Calculated properties

formula; space group; functional; remark; result
ScGe2InTe5; P3m1, trigonal; rev-vdW-DF2; -; unit cell volume (9 atoms) 261.1 Å³
NbTaLiCsO6; R3m, rhombohedral; PBEsol; -; "cell volume (hexagonal axes, 30 atoms) 399.9 Å³; volume per atom 13.33 Å³"
ZrIrPdIn; F-43m; r2SCAN; -; "unit-cell volume 280.3 Å³; number of atoms in the cell 16"
Ba4BiTe2Br; I4/mmm; r²SCAN+D4+SOC; -; conventional cell volume (Z = 2) 690.4 Å³
Fr3IrH6; Fm-3m; r2SCAN; -; "volume of the unit cell 800.4 Å³; number of atoms in the cell 40"
Sn9Si3O16; C222, orthorhombic; PET-MAD-S 1.6 (machine-learned potential); -; "unit cell volume 803.7 Å³; number of formula units Z 2; volume per atom 14.35 Å³"
Sn6PtAc2; Cmmm, orthorhombic; r2SCAN; -; unit-cell volume (18 atoms) 529.9 Å³
Ga2GeO5; Pnnm, orthorhombic; HSE06; -; "cell volume V (32 atoms) 394.2 Å³; volume per atom 12.32 Å³"
GaNiZr; P-62m, hexagonal; MACE-MPA-0 (machine-learned potential); -; "volume of the conventional unit cell 142.6 Å³; number of atoms in the cell 9"
PtZrSi; Pnma, orthorhombic; optPBE-vdW; -; "unit cell volume 200.9 Å³; number of atoms in the cell 12; volume per atom 16.74 Å³"
Sn2GePb2; R3m, rhombohedral; PBE; -; "volume of the unit cell (hexagonal axes) 1106 Å³; number of formula units Z 6"
AlSc2Ga2N5; R3m, rhombohedral; PET-OMat-S (machine-learned potential); -; "volume of the unit cell (hexagonal axes) 306.4 Å³; number of formula units Z 3"
PbHgCa2; Fm-3m, cubic; r2SCAN; -; "volume of the conventional unit cell 454.6 Å³; number of formula units Z 4; volume per atom 28.41 Å³"
GaInMg2Li2O6; C2, monoclinic; SG4; -; "volume of the conventional unit cell 229.2 Å³; number of atoms in the cell 24"
Al3Ga2InSb4P2; P1, triclinic; r2SCAN; -; "unit cell volume 321.0 Å³; number of formula units Z 1"
CuNb2CS2; P3m1, trigonal; PET-OMAD-S (machine-learned potential); -; cell volume (6 atoms) 85.96 Å³
MoV2HfSrO11; Cc, monoclinic; r2SCAN; -; "unit cell volume 950.4 Å³; number of formula units Z 4; volume per atom 14.85 Å³"
Al2Ga3N5; P3m1, trigonal; r2SCAN; -; "cell volume 879.2 Å³; number of formula units Z 8; volume per atom 10.99 Å³"
MoAu2PtO6; P2/c, monoclinic; r2SCAN; -; "cell volume V 600.8 Å³; number of formula units Z 4; volume per atom 15.02 Å³"
CsIr(PO4)2; C2/m; r2SCAN; -; "unit cell volume 368.4 Å³; number of atoms in the cell 24; volume per atom 15.35 Å³"
ZnMn2As2; P-3m1, trigonal; vdW-DF2; it relaxed far from the starting structure; "cell volume 138.6 Å³; number of formula units Z 1"
Pt2TiZrSi2; P-4m2, tetragonal; Hartree-Fock; -; unit cell volume (6 atoms) 110.4 Å³
BaGePoO6; P-6c2, hexagonal; r2SCAN; -; unit cell volume (18 atoms) 279.0 Å³
NbZrN2; P4/mmm, tetragonal; HSE06; -; "conventional cell volume 44.65 Å³; number of formula units Z 1"
Co4Rh3Ru5Mo4; Fmm2, orthorhombic; HSE06; -; "volume of the conventional unit cell 826.8 Å³; number of atoms in the cell 64; volume per atom 12.92 Å³"
ThCa2S3; P63/mmc, hexagonal; r²SCAN+rVV10; -; unit cell volume (Z = 2) 275.9 Å³
CdAgCsTe2; I-4m2, tetragonal; mBEEF; -; "cell volume 353.8 Å³; number of atoms in the cell 10; volume per atom 35.38 Å³"
ZrHfSe10; Amm2, orthorhombic; optB88-vdW; -; "unit cell volume (24 atoms) 649.7 Å³; volume per atom 27.07 Å³"
AlCuCo2; P3m1, trigonal; EAM (force field); -; "unit-cell volume 49.41 Å³; number of atoms in the cell 4"
TiK2TeO6; Fm-3m, cubic; LDA+U; -; "cell volume V 463.6 Å³; number of formula units Z 4; volume per atom 11.59 Å³"
Ta2LuGe2; I4/mmm, tetragonal; r2SCAN; -; volume of the unit cell (10 atoms) 189.6 Å³
Rb5CuBiSb; R3m; PBEsol; -; cell volume V (hexagonal axes, Z = 3) 954.0 Å³